{"compound": "monoclinic Sr2Ge3O8", "space_group": "#12", "system": "lanthanum-on-strontium substitution", "method": "r2SCAN with HSE06 band edges", "number of singly occupied orbitals in the +1 charge state": 0.00, "number of singly occupied orbitals in the 0 charge state": 1, "number of singly occupied orbitals in the -1 charge state": 0.00}
{"compound": "hexagonal GaEu3Na3Sb4", "space_group": "#186", "method": "r2SCAN+rVV10", "nearest-neighbour bond length d(Ga–Sb) [Å]": 2.67, "nearest-neighbour bond length d(Na–Sb) [Å]": 3.02, "nearest-neighbour bond length d(Eu–Sb) [Å]": 3.32}
{"compound": "monoclinic Tl2Rb3CsF6", "space_group": "#12", "method": "r2SCAN meta-GGA", "electron effective mass along b [m0]": 0.62, "me* at 9° from the ab-plane normal [m0]": 0.96, "me* at 9° from a [m0]": 1.9}
{"compound": "Zn2GeSiP4", "space_group": "I-4", "method": "r2SCAN with HSE06 band edges", "p-type doping limit above the VBM [eV]": -0.04, "n-type Fermi-level limit below the conduction band edge [eV]": 0.08}
{"compound": "orthorhombic AlPdZr", "space_group": "#74", "method": "PBEsol+DMFT", "maximum PM-phase persistent d-shell moment [μ_B]": 0.024, "maximum instantaneous local moment of a d shell [μ_B]": 0.783, "quasiparticle mass enhancement": 1.006}
{"compound": "orthorhombic CuSr2O3", "space_group": "#71", "system": "temperature: 300 K", "method": "r2SCAN meta-GGA", "cubic anharmonic force as a percentage of the harmonic force at classical thermal displacements": 17, "four-phonon percentage of the total scattering rate of heat-carrying phonons": 5, "percent of lattice heat conduction due to interband phonon tunneling": 3}
{"compound": "tetragonal Pt4MgLa2Sb3", "space_group": "#115", "method": "r2SCAN meta-GGA", "average interband contribution to Im(ε) in the 800–2500 nm range": 27}
{"compound": "AuGaS2", "space_group": "R-3m", "method": "r2SCAN meta-GGA", "highest lattice vibrational frequency [1/cm]": 441, "DOS-weighted average phonon frequency ωav [1/cm]": 202, "first-moment Debye temperature [K]": 387, "largest gap in the phonon spectrum [1/cm]": 63, "zero-point energy [meV/atom]": 37.5, "specific heat at constant volume at 298 K [J g⁻¹ K⁻¹]": 0.272}
{"compound": "ScS (100)/SrO (100) interface, lattice match 2", "method": "r2SCAN+rVV10", "remark": "this method failed a lab check: work of separation", "work per unit area to separate the interface into two free surfaces [J m-2]": 0.604}
{"compound": "ZrFeIn5", "space_group": "P4/mmm", "method": "r2SCAN meta-GGA", "elastic constant C11 [GPa]": 133, "elastic constant C12 [GPa]": 40.3, "elastic constant C13 [GPa]": 61.6, "elastic constant C33 [GPa]": 126, "elastic constant C44 [GPa]": 36.1, "elastic constant C66 [GPa]": 38.0}
{"compound": "Co4Al3Ge", "space_group": "P4/mmm", "system": "at 10 GPa", "method": "PBEsol+DMFT", "maximum PM-phase persistent d-shell moment [μ_B]": 0.262, "maximum instantaneous local moment of a d shell [μ_B]": 1.322, "quasiparticle mass enhancement": 1.467}
{"compound": "monoclinic SnSc2Te4", "space_group": "#12", "method": "HSE06 hybrid DFT", "theoretical E_gap [eV]": 0.36}
{"compound": "orthorhombic NiLa4LiO8", "space_group": "#65", "method": "HSE06 hybrid DFT", "site magnetic moment (max.) [μ_B]": 0.83, "volume magnetization μ0M [T]": 0.00, "ferromagnetic stabilization energy relative to the lowest competing magnetic order [meV per magnetic atom]": -1}
{"compound": "tetragonal RhV2Hf2", "space_group": "#139", "method": "r2SCAN meta-GGA", "DOS at EF with SOC [per eV per atom]": 0.76, "binding energy per atom relative to free atoms (SOC included) [eV atom⁻¹]": 5.71}
{"compound": "monoclinic La6Sb3TeSe2", "space_group": "#12", "method": "r2SCAN+rVV10", "occupied Se 4p band centre relative to EF [eV]": -4.27}
{"compound": "monoclinic ZnN4H8Cl2", "space_group": "#12", "method": "r2SCAN+rVV10", "mean Zn on-site force constant [N/m]": 117, "mean N on-site force constant [N/m]": 770, "mean H on-site force constant [N/m]": 271, "mean Cl on-site force constant [N/m]": 47}